First-principles data

DFT (r2SCAN) predicts that TlPdF₃ (Pm-3m) has a unit-cell volume of 79.45 Å³ and a number of atoms in the cell of 5.
PET-OMat-S (machine-learned potential) predicts that Cu₉In₂Sn (P-3m1) has a volume of the unit cell (12 atoms) of 172.3 Å³.
r2SCAN+U gives CsCoMoCl₆ (F-43m) a cell volume (36 atoms) of 983.2 Å³.
rev-vdW-DF2 gives W₃GeSi₅ (Cm) a cell volume (Z = 2) of 250.1 Å³ and a volume per atom of 13.90 Å³.
DFT (r2SCAN) gives platinum digermanide (PtGe₂) (Cmce) a unit-cell volume of 419.0 Å³, a number of formula units Z of 8 and a volume per atom of 17.46 Å³.
DFT (r2SCAN) gives Hg₂SeS (I-42d) a cell volume V of 445.4 Å³ and a number of atoms in the cell of 16.
PET-OMat-S (machine-learned potential) predicts that Mg4SO3 (Pm-3m) has a unit-cell volume of 96.02 Å³, a number of atoms in the cell of 8 and a volume per atom of 12.00 Å³.
DFT-PBEsol predicts that niobium diphosphide (NbP₂) (P6/mmm) has a volume of the unit cell (Z = 1) of 42.96 Å³ and a volume per atom of 14.32 Å³.